Q: What does r2SCAN+rVV10 give for melt-quenched amorphous Hf₀.₆₅Ta₀.₂₅Zr₀.₁O₂.₁₂ (remark: a learned potential made the glass)?
A: The vibrational entropy at 300 K is 2.42 k_B per atom and the energy of zero-point motion is 69.1 meV atom⁻¹.

Q: What does DFT-r2SCAN give for CoCr2Se4 [C2/m]?
A: The C_V,m at 50 K is 45.5 J/(mol K), the C_V,m at 100 K is 108.5 J/(mol K), the C_V,m at 200 K is 152.6 J/(mol K), the C_V,m at 298 K is 163.8 J/(mol K), the C_V,m at 600 K is 172.2 J/(mol K) and the C_V,m at 1000 K is 173.6 J/(mol K).